LaZn2Al2 [No. 123] by DFT-r2SCAN -> unit cell volume 98.92 Å³, number of formula units Z 1, volume per atom 19.78 Å³
MgThBr6 [No. 162] by HSE06+D3(BJ) -> unit cell volume (Z = 1) 262.4 Å³
Na2Li2PtO4 [No. 8] by DFT-PBEsol -> conventional cell volume 214.2 Å³, number of formula units Z 2
NaMn2AsSe [No. 107] by DFT-r2SCAN -> cell volume V 227.2 Å³, number of atoms in the cell 10
In2ZnGeN4 [I-4] by PET-OMAD-S (machine-learned potential) -> unit cell volume 212.6 Å³, number of atoms in the cell 16
BaPBiO6 [No. 149] by MS-PBEl -> unit cell volume (9 atoms) 135.3 Å³, volume per atom 15.04 Å³
Pt2IrNiSi4 [No. 6] by DFT-r2SCAN -> unit-cell volume 112.8 Å³, number of formula units Z 1
Mo4N3 [No. 12] by DFT-r2SCAN -> volume of the unit cell 151.9 Å³, number of formula units Z 2
PdGa2O3 [P3] by DFT-r2SCAN -> unit cell volume (72 atoms) 774.0 Å³
Li8PbO6 (octalithium plumbate) [No. 148] by DFT-PBE -> volume of the conventional unit cell (hexagonal axes, Z = 3) 435.5 Å³, volume per atom 9.677 Å³
ZrSnO4 [Pmmm] by MACE-MPA-0+D3(BJ) (machine-learned potential) -> volume of the unit cell 153.6 Å³, number of formula units Z 2, volume per atom 12.80 Å³
TaO (tantalum monoxide) [No. 129] by AM05 -> cell volume V (Z = 2) 44.96 Å³
Ag2ZnO4 [No. 227] by DFT-PBEsol -> volume of the unit cell (56 atoms) 686.7 Å³
TiFe4S4 [No. 87] by DFT-r2SCAN (remark: doubtful) -> unit cell volume 280.4 Å³, number of formula units Z 2
Sr3Tm2Si5 [No. 71] by DFT-r2SCAN -> unit cell volume 513.4 Å³, number of formula units Z 2
Zn3MnS4 [No. 156] by r2SCAN+rVV10 -> cell volume V (8 atoms) 158.4 Å³